Crystal  Symmetry  Functional  Result
C2O8SiSn  Imm2  DFT (PBEsol)  volume of the unit cell 276.1 Å³; number of atoms in the cell 24; volume per atom 11.51 Å³
GaPO3Se  P1  r2SCAN meta-GGA  conventional cell volume (Z = 1) 106.4 Å³; volume per atom 17.73 Å³
As2Ga3P  Cmc21  GFN1-xTB (tight binding)  volume of the unit cell (Z = 4) 562.9 Å³
N4SiSrW  Pca21  r2SCAN meta-GGA  unit-cell volume 904.4 Å³; number of formula units Z 8; volume per atom 16.15 Å³
InN6Sc5  P4/mmm  DFT (PBEsol)  volume of the conventional unit cell 136.8 Å³; number of atoms in the cell 12
NbO5Ta  Pnma  r2SCAN meta-GGA  unit-cell volume (Z = 4) 499.5 Å³; volume per atom 17.84 Å³
Co2MnTi  P4/mmm  PET-OMat-S (machine-learned potential)  volume of the conventional unit cell 49.83 Å³; number of formula units Z 1
MnO2Zn  I41/amd  HSE06 hybrid DFT  volume of the conventional unit cell (Z = 4) 165.3 Å³
BaPdPbSi2  I4mm  optB88-vdW  unit cell volume (Z = 2) 245.5 Å³; volume per atom 24.55 Å³
CsNa2Bi  Pmmn  HSE06 hybrid DFT  cell volume (Z = 2) 331.0 Å³
Sc2GeSe4  Fd-3m  DFT-LDA  volume of the unit cell (Z = 8) 1363 Å³
Nb3Ru  Pm-3n  PET-OMAD-S (machine-learned potential)  unit cell volume (Z = 2) 133.4 Å³
lanthanum lutetium oxide (LaLuO3)  P21/m  MACE-MPA-0 (machine-learned potential)  conventional cell volume 146.2 Å³; number of formula units Z 2
S7Y5  C2/m  r2SCAN meta-GGA  unit-cell volume (24 atoms) 549.8 Å³
O3SbSc  R3m  DFT (PBEsol)  unit cell volume (hexagonal axes) 217.7 Å³; number of formula units Z 3
CrO7SbSr3  I4mm  r2SCAN+U  volume of the conventional unit cell (Z = 2) 322.3 Å³